DFT results

At the r²SCAN+rVV10 level, sodium trichloromercurate (Pnma, No. 62) shows a conventional cell volume (20 atoms) of 517.4 Å³.